crystal, symmetry, method, remark, net magnetic moment [μB/atom]
Zr3Os3AlSi2, P-62m, DFT (r2SCAN), -, 0.00
monoclinic BaSn(BO3)F, Pm, r2SCAN+rVV10, -, 0.00
Mg4SiTe6, Cc, r2SCANh, -, 0.00
monoclinic SrGaTaO5, C2/c, DFT (r2SCAN), -, 0.00
tetragonal RbMnSe2, I-4m2, DFT (r2SCAN), -, 1.00
KTlCl2, I4/mmm, r2SCAN+rVV10, -, 0.00
RbIn4P2, I4/mmm, DFT-PBEsol, -, 0.00
rock-salt MgS, Fm-3m, DFT (r2SCAN), -, 0.00
Ta2MoS6, P3m1, rev-vdW-DF2, -, 0.00
cubic Pd2CuZn, Fm-3m, DFT-PBEsol, -, 0.00
L12 YIn3, -, DFT (r2SCAN), -, 0.00
sphalerite-type cadmium telluride, -, DFT-PBE, -, 0.00
tetragonal VCrRh6, P4/mmm, DFT (r2SCAN), -, 0.22
cubic Pd3In7, Im-3m, DFT (r2SCAN), -, 0.00
CsLaTiO4, P21/m, hybrid DFT (HSE06), -, 0.00
orthorhombic Ba3O(CO4), Pnma, DFT (r2SCAN), -, 0.00
orthorhombic CaSmCrO4, Cmc21, r2SCAN+U, 4f moments left out, 0.00
AgInS2, R-3m, r2SCAN+rVV10, -, 0.00
tetragonal Pb5Bi2O8, P4mm, r2SCAN+rVV10, -, 0.00
PbBi2Po2Te2, R-3m, r2SCAN+rVV10, -, 0.00
monoclinic LiSn, P2/m, DFT (r2SCAN), -, 0.00
orthorhombic CaO·H2O, Pmmn, DFT-PBE, -, 0.00
orthorhombic ZnBe2S3, Imm2, DFT (r2SCAN), -, 0.00
cubic Cs2AgLuBr6, Fm-3m, r2SCAN+rVV10, -, 0.00
tetragonal Cs5I4Br, P4/mmm, r2SCAN+rVV10, -, 0.00
monoclinic iodine(V) oxide, Pc, r2SCAN+D4, -, 0.00
monoclinic Li5Fe4MoO10, C2/m, r2SCAN+U, -, 0.85
rhombohedral thallous iodate, R3m, r2SCAN+rVV10, -, 0.00
tetragonal Li3CuMn2S4, I-42m, DFT-PBE, -, 0.00
hexagonal BaPtSn, P63/mmc, DFT (r2SCAN), -, 0.00
tetragonal BaSrHf2N4, P4mm, r2SCAN+rVV10, -, 0.00
tetragonal AuAlBr4, P-42c, DFT (r2SCAN), -, 0.00